Formula & Space group & Case & Theory & Remark & Result \\
\hline
zinc-blende ZnSe & F-43m & Co on Zn's site, in the growth that favours it most & r²SCAN with HSE06 band edges & further charges may be stable & defect formation energy E^f for a mid-gap Fermi level 0.01 eV \\
barium manganese selenide (BaMnSe2) & P2_1/c & - & r²SCAN+rVV10 & - & nearest-neighbour bond length d(Mn–Se) 2.49 Å; nearest-neighbour bond length d(Ba–Se) 3.20 Å \\
PdGeS3 & C2/m & F-on-S substitution (F_S), site 4i at 0.13 0 0.97, in the growth that favours it most & r²SCAN+rVV10 with HSE06 band edges & - & defect formation energy E^f for a mid-gap Fermi level 1.28 eV \\
Cs2Pt & P63/mmc & - & r²SCAN shifted to the HSE06 gap & - & no(589 nm) 3.10; refractive index n in the crystallographic c direction at λ = 589 nm 3.07 \\
CdBi2 & Pnnm & - & r²SCAN+rVV10 & - & imaginary dielectric function ε2 (interband only) at 3 eV 14; imaginary dielectric function ε2 (interband only) at 5 eV 5.4 \\
AgCu2PS4 & Pmn21 & holes & HSE06 + spin-orbit coupling & - & peak relaxation-time-normalized power factor at 300 K 5.7 ×10¹⁰ W/(m K² s); peak relaxation-time-normalized power factor at 600 K 20 ×10¹⁰ W/(m K² s); peak relaxation-time-normalized power factor at 900 K 34 ×10¹⁰ W/(m K² s) \\
U2In3Sn3 intermetallic & Pmmm & - & DFT (r2SCAN) & - & density of states at the Fermi level with spin-orbit coupling 0.57 per eV per atom \\
lithium barium lanthanum selenide (LiBaLaSe3) & Cmcm & - & r²SCAN+rVV10 & - & effective mass of electrons along the crystallographic a axis 0.37 m₀; me*[010] 0.59 m₀; electron m* (∥ c) 0.81 m₀ \\
Y3Co3Ru intermetallic & Cmcm & - & DFT (r2SCAN) & - & Vzz at the Ru nucleus -7.12 ×10²¹ V/m²; asymmetry parameter η of the Ru EFG tensor 0.29; Ru quadrupolar coupling magnitude 79.2 MHz; frequency of the uppermost Ru NQR line 23.4 MHz \\
barium indium gallium germanide (Ba2In4Ga3Ge) & P-4m2 & - & DFT (r2SCAN) & - & λ at the reflectance dip 660 nm; R_min at the reflectivity dip 58 % \\
rutile MnO2 & - & at 300 K & r²SCAN+U & - & 50% quantile of the κL-weighted phonon frequency distribution 151 cm-1; 90% quantile of the κL-weighted phonon frequency distribution 313 cm-1 \\
Sn4Sb3 & R-3m & 121Sb Mössbauer spectrum & r²SCAN+rVV10 & - & average Mössbauer isomer shift (IS) referenced to InSb -0.90 mm/s \\
Ce3WO6Cl3 & P6_3/m & - & r²SCAN+U & - & net spin moment 0.23 μB/atom \\
TmMoO4F & C2/m & Mg on Tm's site, in the growth that favours it most & r²SCAN with HSE06 band edges & further charges may be stable & E_f(q = 0, EF = E_VBM) 2.12 eV; E_f(q = -1, EF = E_VBM) 3.97 eV \\
titanium niobium oxide (TiNb3O6) & R-3 & at 300 K & r²SCAN+U & - & lattice thermal conductivity along the a axis within a single 100 nm grain 5.5 W/m·K; lattice contribution to the thermal conductivity along b within one grain of size 100 nm 5.5 W/m·K; κL along c in a single 100 nm grain 6.7 W/m·K \\
BaCaMg2Pd intermetallic & P4/mmm & - & DFT (r2SCAN) & - & bandwidth of hyperbolic dispersion 0.00 eV; average interband ε₂ between 800 and 2500 nm 19 \\
C11H10MoNO4Pt & P-1 & - & r²SCAN+rVV10 shifted to the HSE06 gap & - & long-wavelength limit of the optical refractive index n∞ 2.15; high-frequency dielectric constant 4.63; real refractive index (589 nm) 2.41; long-wavelength refractive-index anisotropy 0.285; birefringence at 589 nm 0.664; photon energy hν at the 1 per micron onset of direct absorption 2.46 eV \\
Rb2NaRhCl6 & P-3m1 & - & r²SCAN+rVV10 & - & constant-volume specific heat (Cv, 298 K) 0.460 kJ/(kg K) \\
silver copper sulfide (AgCuS) & Cmcm & Cd-on-Ag substitution (Cd_Ag) & r²SCAN with HSE06 band edges & - & zero-phonon line for hole capture in charge state 0 0.74 eV; dFC (hole capture, initial charge state 0) 0.29 eV; average phonon energy for hole capture in charge state 0 18 meV; classical activation energy for non-radiative capture of a hole by the defect with charge 0 0.18 eV; peak emission energy Eem for hole capture at charge 0 (if radiative) 0.46 eV; FWHM at 300 K of the luminescence from hole capture by a centre of charge 0 0.29 eV \\
cadmium mercury zinc telluride (Cd3Hg2ZnTe6) & Cm & +3% biaxial strain in the (001) plane, other dimensions held & Stillinger-Weber (force field) & - & energy difference ΔE with respect to the unstrained lattice 18.21 meV per atom; ⟨σ∥⟩ (tension positive) 2.818 GPa \\
BaCuScTeSe2 & Cmcm & - & r²SCAN+rVV10 & - & me* (DOS) 0.94 m₀; effective density of states in the conduction band at 300 K 2.3e+19 cm⁻³; energy offset of the second conduction band from the first 0.21 eV; hole mass 0.44 m₀; density-of-states mass md* for holes 0.61 m₀; effective DOS Nv (T = 300 K) 1.2e+19 cm⁻³ \\
Mg5ZnO6 & P4/mmm & - & PET-MAD-S 1.6 (machine-learned potential) & - & lattice thermal conductivity at 300 K, averaged over x, y and z 19.81 W/m·K; lattice thermal conductivity perpendicular to the c axis at 300 K 22.04 W/m·K; lattice thermal conductivity parallel to c (300 K) 15.34 W/m·K; isotropic average of the lattice thermal conductivity tensor at 300 K in the absence of isotopic disorder 20.93 W/m·K \\
K2ThI2Br4 & I4/mmm & - & r²SCAN+rVV10 & - & occupied I 5p band center relative to the valence band maximum -0.95 eV; 4p orbital population per Br atom (occupied states) 5.4; occupied Br 4p band center relative to the valence band maximum -1.42 eV \\
Y2CrMnSi2C & Cm & - & DFT (r2SCAN) & - & 4d orbital population per Y atom (occupied states) 2.1; 3d orbital population per Cr atom (occupied states) 5.1; Cr 3d-band center vs. EF (occupied states) -2.19 eV; 3d orbital population per Mn atom (occupied states) 5.7; Mn 3d-band center vs. EF (occupied states) -2.65 eV; 3p orbital population per Si atom (occupied states) 3.1 \\